| Compound | Space group | System | Functional | Remark | Result |
|---|---|---|---|---|---|
| rhombohedral KBe₂(BO₃)F₂ | R32, no. 155 | at T = 300 K | DFT (r2SCAN) | - | median mean free path of heat carriers 4.0 nm; median heat-carrier speed 3.7 km/s; thermal-conductivity-weighted median phonon lifetime 1.1 ps |
| monoclinic MgPd₂ZnGa | P2₁/m, no. 11 | - | DFT (r2SCAN) | - | density of states at the Fermi level 0.25 per eV per atom |
| monoclinic Tl₄HgZn₅Te₈ | C2, no. 5 | temperature: 300 | DFT (r2SCAN) | - | c-axis lattice thermal conductivity at 300 K from the Boltzmann transport equation with r2SCAN 0.42 W/(m·K) |
| tetragonal CuGaSi₂As₄ | I4̄2m, no. 121 | - | DFT (r2SCAN) | - | volume 21 Å^3/atom |
| Ba3BP3O12 | Ibca | at 300 K | DFT (r2SCAN) | - | lattice thermal conductivity 0.87 W/(m·K); lattice thermal conductivity without isotope scattering 0.88 W/(m·K); polycrystalline lattice thermal conductivity (100 nm grain size) 0.82 W/(m·K); lattice thermal diffusivity 0.48 mm²/s; isochoric heat capacity Cv 1.82 MJ/(m³ K); heat-capacity-weighted mean anharmonic linewidth relative to frequency (%) 4.5 |
| SrGa2As2 | P2/m | Ga vacancy, site 2m at 0.11 0 0.56, in the growth that favours it most | r2SCAN with HSE06 band edges | - | charge-state -3 formation energy (E_F at the VB maximum) 3.31 eV |
| Fm3̄m TiC (100) covered by P3̄m1 Ta₂C (0001) | - | - | r2SCAN+rVV10 | - | ideal work of separation 4.44 J/m²; shortest distance across the interface 2.22 Å; Φ(Ta₂C) − Φ(TiC) 0.46 eV |
| rhombohedral CaPtO₃ | R3̄, no. 148 | - | hybrid DFT (HSE06) | - | calculated direct band gap 3.46 eV; calculated E_g^SOC 3.42 eV; calculated minimum direct band gap with spin-orbit coupling 3.45 eV |
| monoclinic CdScF₅ | C2/c, no. 15 | - | r2SCAN + spin-orbit coupling | - | valence-band spin-splitting energy 0.00 meV; spin-splitting coefficient α_VB 0.00 eV Å; spin splitting of the conduction band 0.00 meV; conduction-band spin-splitting constant α 0.00 eV Å |
| W2Co21B6 | Fm-3m | - | r2SCAN + spin-orbit coupling | - | μ₀M_spin 1.01 T |
| monoclinic Ti₇P₄ | C2/m, no. 12 | - | DFT (r2SCAN) | - | volume 15 Å^3/atom |
| monoclinic SrFeNpO₅ | C2/c, no. 15 | - | r2SCAN+U | - | DOS effective mass m_d* of the conduction band 2.0 mₑ; effective density of states in the conduction band at 300 K 7.1e+19 cm⁻³; separation between the lowest conduction band and the next one of the same spin 0.08 eV; energy separation to the opposite-spin conduction band minimum 0.28 eV; effective mass of holes 9.9 mₑ; density-of-states mass m_d* for holes 8.6 mₑ |
| α-La₂WO₆ | - | V_La×, Wyckoff 2a, (x, y, z) = (0, 0.04, 0), La-rich chemical potentials | DFT (r2SCAN) | - | defect formation energy (no ionic relaxation) 14.43 eV; change in net magnetisation 1 μ_B |
| Rb2VCl3F | Immm | +1.6% uniaxial strain along [001] | CHGNet 0.3.0 (machine-learned potential) | not the ground state | minimum optical phonon frequency ω_min at the Γ point (imaginary modes negative) 19.95 cm-1 |
| tetragonal AgAlSnSe₄ | I4̄, no. 82 | at T = 600 K | r2SCAN+rVV10 | - | lattice thermal conductivity 0.92 W/(m·K); lattice thermal conductivity without isotope scattering 0.92 W/(m·K); polycrystalline lattice thermal conductivity (100 nm grain size) 0.69 W/(m·K); lattice thermal diffusivity 0.60 mm²/s; isochoric heat capacity Cv 1.53 MJ/(m³ K); heat-capacity-weighted mean anharmonic linewidth relative to frequency (%) 5.5 |
| orthorhombic Ga₅BP₄Sb₂ | Pmm2, no. 25 | - | r2SCAN+D3(BJ) | doubtful: it includes the strain energy of another functional's geometry | ΔH_f -0.2 eV per atom |
| tetragonal Y₂Ni₃Ga₄Al | P4̄m2, no. 115 | - | DFT (r2SCAN) | metallic, and in good metals electrons carry most of the heat | bulk/shear modulus ratio 2.68; P-wave velocity V_P 5.07 km/s; v_t 2.53 km/s; mean sound velocity v_m 2.84 km/s; Θ_D 332 K; κ_L,min 0.87 W/(m·K) |
| pyrochlore Eu₂Sn₂O₇ | - | - | DFT (r2SCAN) | - | total magnetic moment per atom 1.1 μB/atom |
| orthorhombic La₄Bi₂S₉ | Pnma, no. 62 | Sn_Bi, Wyckoff 4c, x = 0.43, y = 0.25, z = 0.44 | r2SCAN+rVV10 with HSE06 band edges | - | no-phonon line energy for electron trapping by the defect in charge state 0 0.91 eV; Franck–Condon shift for electron capture at charge 0 0.33 eV; average phonon energy ⟨ħω⟩ for electron trapping at a defect of charge 0 30 meV; Huang–Rhys factor S (lower bound, electron capture, q = 0) 11.1; classical barrier for nonradiative electron capture in the 0 charge state 0.26 eV; emission maximum assuming radiative electron capture by a center of charge 0 0.58 eV |
| orthorhombic K₃InCl₄ | Cmmm, no. 65 | - | hybrid DFT (HSE06) | - | calculated direct band gap 4.37 eV; calculated E_g^SOC 4.27 eV |
| tetragonal CaRuBN | P4/nmm, no. 129 | - | DFT-PBEsol | - | C33 295.7 GPa; C44 57.50 GPa; Poisson's ratio (Voigt–Reuss–Hill average) 0.336; longitudinal sound velocity v_l (polycrystalline) 6.562 km/s; S-wave velocity of the polycrystalline material 3.265 km/s; Θ_D (elastic) 467.8 K |
| orthorhombic CaAg₅Al₂ | Immm, no. 71 | - | DFT (r2SCAN) | - | C44 16.1 GPa; C55 38.8 GPa; C66 24.4 GPa |
| La2Rh4PdSb3 | P-4m2 | - | DFT (r2SCAN) | - | plasma energy 2.82 eV; RMS Fermi velocity 3.47 ×10⁵ m/s; ρ_0λ product 23.9 ×10⁻¹⁶ Ω m²; minimum plasma frequency 1.88 eV; maximum plasma frequency 3.18 eV; electrical resistivity times electron mean free path (ρ·λ) for transport along the best axis 18.8 ×10⁻¹⁶ Ω m² |
| ZnSnAsP | Cc | - | HSE06 + spin-orbit coupling | - | undoped Seebeck coefficient at 600 K -614 μV/K; undoped Seebeck coefficient at 900 K -383 μV/K |